Simulation summary

DFT-r2SCAN run on LaZn5 [P6/mmm] finished: constant-volume heat capacity at 50 K = 61.2 J/(mol K), constant-volume heat capacity at 100 K = 113.4 J/(mol K), constant-volume heat capacity at 200 K = 138.6 J/(mol K), constant-volume heat capacity at 298 K = 144.6 J/(mol K), constant-volume heat capacity at 600 K = 148.2 J/(mol K), constant-volume heat capacity at 1000 K = 149.4 J/(mol K)
DFT-r2SCAN run on As4 Cs1 F13 [I-4, #82] finished: constant-volume heat capacity at 50 K = 148 J/(mol K), constant-volume heat capacity at 100 K = 238 J/(mol K), constant-volume heat capacity at 200 K = 331 J/(mol K), constant-volume heat capacity at 298 K = 378 J/(mol K), constant-volume heat capacity at 600 K = 427 J/(mol K), constant-volume heat capacity at 1000 K = 441 J/(mol K)